Simulation summary

compound & case & theory & formation energy [eV] \\
\hline
monoclinic wolframite scandium niobate & neutral vacancy on the Nb sublattice, Nb-rich & r2SCAN & 15.09 \\